Calculated properties

With r2SCAN, we obtain for Co$_3$ZrHf$_2$ in P4/mmm, tetragonal a formation energy relative to the convex hull of 1 meV/atom, a cohesive energy (E$_{coh}$) of 5.81 eV atom⁻¹, a DOS at the Fermi level of 0.44 per eV per atom, a bare Sommerfeld coefficient of 6.24 mJ/(mol K²), a density of 10.74 g/cm³ and a formation energy with SOC of -0.386 eV atom⁻¹.